Calculated properties

Task: estimate the r2SCAN+rVV10 result for C4H8O2 (P-1).
Answer: hole effective mass at 2° from the a axis 2.1 mₑ and m* of holes at 3° from the c-axis 8.1 mₑ

Q: What does DFT (r2SCAN) give for HfFe$_4$Sn (#216)?
A: The R at λ = 450 nm is 52 %, the R at λ = 550 nm is 58 %, the R at λ = 633 nm is 61 % and the R at λ = 650 nm is 61 %.

Q: What does DFT (r2SCAN) give for Sc$_3$In$_2$Al (#123)?
A: The bulk elastic modulus is 75 GPa.

Task: estimate the r2SCAN+rVV10 result for GeAs2S5 (P21/c).
Answer: calculated smallest direct band-gap energy E$_g$,dir 1.84 eV

Task: estimate the TASK result for AuAlSe$_2$ (#122).
Answer: average electron effective mass 0.15 mₑ

Task: estimate the DFT (r2SCAN) result for WMoO4 (P-1).
Answer: magnetic moment 0.00 Bohr magnetons per atom

Q: What does r2SCAN+rVV10 give for Na3CdIn3Br8 (R-3m)?
A: The Cd 4d orbital occupancy per atom is 10, the occupied Cd 4d band center relative to the valence band maximum is -8.13 eV, the In 5s orbital occupancy per atom is 1.9, the occupied In 5s band center relative to the valence band maximum is -2.45 eV, the In 5p orbital occupancy per atom is 0.8 and the Br 4p orbital occupancy per atom is 5.6.

Q: What does DFT (r2SCAN) give for Co8Ru (I4/mmm)?
A: The density is 9.337 g/cm^3, the mean nearest-neighbour distance is 2.460 Å, the unit cell dimension a is 7.551 Å, the c lattice constant is 3.571 Å and the Ru-site bond length averaged over the 12 nearest neighbours is 2.555 Å.

Q: What does DD-RSH-CAM give for the Sn$_{\mathrm{Sb}}$ defect in SrSbS$_2$F (#2) (2i site at (0.27, 0.6, 0.63))?
A: The ε(+1/0) − E$_v$ is 1.34 eV, the E$_c$ − ε(+1/0) is 1.11 eV, the ε(0/-1) − E$_v$ is 1.45 eV and the E$_c$ − ε(0/-1) is 1.00 eV.

Task: estimate the r2SCAN+U+rVV10 result for Cs3TiCl6 (C2/c).
Answer: C44 9.6 GPa, C55 8.8 GPa, C66 8.2 GPa, C15 0.2 GPa, C25 0.5 GPa and C35 1.6 GPa

Q: What does r2SCAN+rVV10 give for Li$_2$ThTe$_3$ (#12)?
A: The electric field gradient V$_{zz}$ at Th is 2.31 ×10²¹ V/m², the (V$_{xx}$ − V$_{yy}$)/V$_{zz}$ at the Th site is 0.22, the magnitude of the Th quadrupole coupling constant is 173 MHz and the highest-frequency Th NQR line is 51.5 MHz.

Q: What does rVV10 give for C$_{14}$H$_9$I (#62)?
A: The calculated smallest valence-to-conduction band gap at the same k-point is 2.452 eV.